Within HSE06 + SOC, AgBi$_2$CuO$_2$Se$_2$ (space group P-4m2, no. 115) is found to have an undoped thermopower S at 600 K with relaxation time inversely proportional to the DOS of -669 uV/K and an undoped thermopower S at 900 K with relaxation time inversely proportional to the DOS of -442 uV/K.